DFT results

CrMn2Si (space group #123) by DFT-r2SCAN -> unit cell volume (Z = 1) 42.84 Å³